First-principles data

DFT (r2SCAN) run on gallium orthophosphate (GaPO4) in Cc finished: gap slope with pressure = 30.6 meV/GPa, calculated gap slope with log volume = -1.00 eV, hydrostatic bulk modulus = 32.7 GPa